Crystal	Space group	Case	Method	Result
MgLaGeBr	No. 166	-	r2SCAN+rVV10	band gap pressure coefficient -42.4 meV/GPa; calculated band gap volume deformation potential 1.18 eV; calculated volume deformation potential of the minimum direct band gap 1.05 eV; bulk modulus of elasticity 27.7 GPa
Ba5Re3O15Cl	P63cm	K on Ba's site, site 6c at 0.26 0 0.24	DFT-HSE06	acceptor ionization energy (0/1-) 1.07 eV; (0/1-) charge transition level below the CBM 3.03 eV
C<sub>15</sub>H<sub>10</sub>F<sub>2</sub>O	No. 2	-	r2SCAN+rVV10	C44 3.2 GPa; C55 8.9 GPa; C66 3.7 GPa; C14 1.2 GPa; C15 2.9 GPa; C16 4.7 GPa
CeP<sub>7</sub>	No. 14	-	DFT-r2SCAN	magnetisation μ<sub>0M</sub> 0.036 T